Simulation summary

## La3ZnGa3Ge2 (P-62m)
r2SCAN results
shear modulus: 25.0 GPa
Young's modulus: 67.0 GPa
Poisson ratio: 0.34
density: 6.72 g/cm³
hydrostatic bulk modulus: 68.3 GPa
universal anisotropy index: 3.4

## WRuZn (P4/nmm), 99Ru Mössbauer spectrum
r2SCAN results
isomer shift against Ru metal (Ru): -0.23 mm/s
quadrupole coupling (Ru): -0.66 mm/s
field gradient Vzz (Ru): -8.54 ×10²¹ V/m²
field gradient's asymmetry (Ru): 0.00